First-principles data

1. monoclinic gadolinium orthovanadate (GdVO4) in No. 13, on the lattice of GdTaO4: SCAN+rVV10 magnetization M 1.17 μB/atom
2. tetragonal Sn4S5 in No. 87: r2SCAN+rVV10 CIE L* 69, a* (CIELAB colour) -5, b* coordinate in CIELAB colour space -8, C* (CIELAB color) 9
3. Mg3HfRh4 in P4/mmm: r2SCAN imaginary part of the interband dielectric function at 0.5 eV 41, imaginary part of the interband dielectric function at 0.75 eV 42, imaginary part of the interband dielectric function at 1 eV 25, imaginary part of the interband dielectric function at 1.25 eV 19, imaginary part of the interband dielectric function at 1.5 eV 21, imaginary part of the interband dielectric function at 2 eV 20
4. monoclinic Ga2ZrBr4Cl2 in No. 12: r2SCAN+rVV10 shifted to the HSE06 gap zero-frequency electronic refractive index 2.13, high-frequency dielectric constant ε∞ 4.55, refractive index at 589 nm 2.25, Δn(λ → ∞) 0.098, birefringence value (Δn) at λ = 589 nm 0.139, Abbe number 12
5. tetragonal Ta4CrMn3 in No. 123: r2SCAN density of states at the Fermi level with spin-orbit coupling 0.34 per eV per atom, cohesive energy per atom with spin-orbit coupling (SOC) 5.50 eV/atom
6. cadmium germanium diphosphide chalcopyrite: r2SCAN energy offset between the first and second valence bands 0.16 eV
7. Co2P in Pnma: r2SCAN real part of the dielectric function at 633 nm 7.5, imaginary part of the relative permittivity at 633 nm 22
8. monoclinic RbKCoBr4 in No. 11: r2SCAN+U+rVV10 Br 4p orbital occupancy per atom 5.7, barycentre of the filled part of the Br 4p band referenced to the valence band edge Ev -1.30 eV